V3AuN (Pm-3m) by r²SCAN → 3d-projected electron count per V site in the occupied bands 3.8, DOS-weighted average of E − E_F over occupied V 3d states -2.17 eV, 5d-projected electron count per Au site in the occupied bands 9.5, DOS-weighted average of E − E_F over occupied Au 5d states -5.48 eV, 2p-projected electron count per N site in the occupied bands 4.2, DOS-weighted average of E − E_F over occupied N 2p states -6.00 eV
Ti6IrHg (Pm-3) by r²SCAN → closest Ti–Ti contact distance 2.42 angstrom, minimum titanium–iridium bond distance d_min 2.82 angstrom, minimum titanium–mercury bond distance d_min 2.87 angstrom
Hf4Co2In5 (P2/m) by r²SCAN → minimum hafnium–cobalt bond distance d_min 2.58 angstrom, minimum cobalt–indium bond distance d_min 2.79 angstrom, closest In–In contact distance 2.97 angstrom
diaspore (AlO(OH)) (Pnma) by optB86b-vdW → formation energy from the elements -2.45 eV per atom; vs expt.: formation enthalpy = -2000 kJ/mol for Al2O3(H2O), or -2.591 eV/atom (diaspore, 298 K)
TaNi12Ga3 (P4/mmm) by r2SCAN+SOC → net spin magnetization 0.12 T
Sr2ScCrAsO3 (P4/nmm) by r²SCAN → elastic constant C11 151 GPa, elastic constant C12 75.6 GPa, elastic constant C13 58.8 GPa, elastic constant C33 120 GPa, elastic constant C44 56.0 GPa, elastic constant C66 68.5 GPa
C49-TiSi2 contact to Ge(001) by r2SCAN with HSE06 band edges → barrier height Φ_Bn 0.42 eV, barrier height Φ_Bp 0.23 eV
Cs2CuHgBr6 (I4/mmm) by r2SCAN+rVV10 → in-plane electron effective mass m*_ab 2.6 m_e, electron effective mass m_e* along the c direction 2.6 m_e
Ca3ReH7 (P6_3/mmc) by r²SCAN → electron effective mass 1.00 m_e
Cr2C (Pnnm), (110) surface, ending in Cr over Cr and 2 C by r²SCAN → work function φ 4.16 eV
film of Ta4AlC3(0001) [P6_3/mmc] on BaS3(100) [P-42_1m] by r2SCAN+rVV10 → shortest interatomic distance across the interface 2.42 angstrom, interface dipole -0.61 eV
CaCoP2O7 (P-1) by r2SCAN+U → B/G 1.88, longitudinal sound velocity v_L 6.10 km s⁻¹, shear sound velocity 3.40 km s⁻¹, average sound speed v_avg 3.79 km s⁻¹, Debye temperature θ_D 501 K, minimum lattice thermal conductivity κ_min 1.4 W/mK
C10H10N2NaO4ReS2 (P-1) by r2SCAN+rVV10 → n-type DOS effective mass 11 m_e, conduction band effective density of states N_c at room temperature 9.3e+20 cm^-3, CB1–CB2 separation 0.00 eV, hole effective mass m_h* 13 m_e, density of states effective mass of holes 11 m_e, effective valence band density of states (300 K) 8.8e+20 cm^-3
Mg8AgAu2 (C2/m) by r²SCAN → Ag 4d projected DOS at the Fermi level (states/eV per Ag atom) 0.025, Au 5d projected DOS at the Fermi level (states/eV per Au atom) 0.030
La4GaTeSe2 (P2/m) by r2SCAN+rVV10 → worst-axis ρ_0λ 33.3 ×10⁻¹⁶ Ω m²
C6H4KN3O3S (P2_12_12_1) by r2SCAN+rVV10 → magnitude of the S quadrupole coupling constant 0.584 MHz, highest NQR transition frequency for S 0.303 MHz